## NiS2, Pt substituting for Ni in a sheet, 1 in 8
r2SCAN meta-GGA results
electron affinity: 4.46 eV

## In3GaSb4 [I-42m], (110) surface, ending in Sb over 2 In, from the bulk band edges
HSE06 hybrid DFT results
surface electron affinity: 4.34 eV

## (0 0 1) BiAlO3 surface [Pcca], thickness t = 14.7 Å
HSE06 hybrid DFT results
surface electron affinity: 3.20 eV

## (1 0 0) La5V2O12 surface [C2], terminated by 2 La over 4 O, from the bulk band edges
HSE06 hybrid DFT results
surface electron affinity: 0.63 eV

## dolomite CaMg(CO3)2 [R-3], (0001) surface, ending in half a plane of Ca over CO3, from the bulk band edges
HSE06 hybrid DFT results
surface electron affinity: -0.15 eV

## ZrSe2Br2 [P-1], sheet, 2 layers
rVV10 results
surface electron affinity: 4.59 eV

## (1 0 -1) lanthanum zinc pentaborate surface [P2_1/c], terminated by O over O, B (out of BO2), 2 O (out of BO2), O, B, BO, Zn, B and LaO3, from the bulk band edges
r2SCAN meta-GGA results
surface electron affinity: 2.05 eV

## Ag2HfCl6 [P-31m], ultrathin sheet, 4 layers thick
HISS+SOC results
remark: doubtful: the cell may not be fully relaxed
surface electron affinity: 3.75 eV

## (0 1 0) GaAl2B2N5 surface [Imm2], thickness t = 14.3 Å
sX-LDA results
surface electron affinity: 2.11 eV

## CaV2O6·4H2O [P-1], (010) surface, ending in H over O (out of OH), H (out of OH), H and O, from the bulk band edges
r2SCAN meta-GGA results
surface electron affinity: 3.44 eV

## Sr4BiTe2Br [I4/mmm], (100) surface, 9.9 Å film
GGA-PBEsol results
surface electron affinity: 2.59 eV

## (1 0 0) beta-K2SO4-type caesium tetrachlorozincate surface, terminated by Cs over 2 Cl, Cl, Zn and Cs, from the bulk band edges
HSE06 hybrid DFT results
surface electron affinity: 1.52 eV